DFT results

## ZrPt2Se6 [P-3m1]
PBE+D3(BJ) results
conventional cell volume (Z = 1): 192.8 Å³
volume per atom: 21.42 Å³

## Fe2Ga intermetallic [P6222]
r²SCAN results
conventional cell volume: 112.8 Å³
number of formula units Z: 3

## GdNi9Sn4 intermetallic [I4/mcm]
PBE+U results
conventional cell volume: 851.2 Å³
number of formula units Z: 4

## antifluorite sodium sulphide
r2SCAN0 results
conventional cell volume: 273.8 Å³
number of atoms in the cell: 12

## LiGaS2 (lithium thiogallate) [Pna21]
PET-OMAD-S+D3(BJ) (machine-learned potential) results
conventional cell volume: 303.5 Å³
number of atoms in the cell: 16

## scandium indium nitride (ScInN2) [R-3m]
MACE-MPA-0 (machine-learned potential) results
conventional cell volume (hexagonal axes): 146.1 Å³
number of formula units Z: 3

## In2SeS [R3m]
PET-OMAD-S+D3(BJ) (machine-learned potential) results
conventional cell volume (hexagonal axes, 12 atoms): 309.9 Å³

## KMgZnBO3Cl2 [R3]
SevenNet-l3i5+D3(BJ) (machine-learned potential) results
conventional cell volume (hexagonal axes, 27 atoms): 565.6 Å³

## yttrium gallium antimonide (Y4GaSb) [R-3m]
GGA-PBEsol results
conventional cell volume (hexagonal axes, Z = 3): 515.1 Å³
volume per atom: 28.62 Å³

## strontium copper silicide (SrCuSi2) [Cmcm]
r²SCAN results
conventional cell volume (16 atoms): 306.4 Å³

## Zr3Ru4Ga intermetallic [P4/mmm]
GGA-PBEsol results
conventional cell volume: 128.2 Å³
number of formula units Z: 1

## BCT-zinc oxide
r²SCAN results
conventional cell volume (Z = 4): 98.72 Å³